DFT results

DFT (PBEsol) run on ZrTiC (#74) finished: unit-cell volume = 359.3 Å³, number of formula units Z = 8
HSE06 hybrid DFT run on Li4Sr3Ge2N6 (#12) finished: unit-cell volume (30 atoms) = 385.1 Å³, volume per atom = 12.84 Å³
r2SCAN meta-GGA run on PdGeSi (#129) finished: unit-cell volume = 100.5 Å³, number of formula units Z = 2
DFT (PBEsol) run on InGa4N3Sb2 (#160) finished: unit-cell volume (hexagonal axes) = 521.1 Å³, number of atoms in the cell = 30